First-principles data

Compound	Symmetry	Theory	Result
CoPtRh6	Cmmm, No. 65	GGA-PBEsol	cell volume 214.4 Å³; number of atoms in the cell 16
NZr	P63/mmc, No. 194	r²SCAN	volume of the unit cell 50.18 Å³; number of formula units Z 2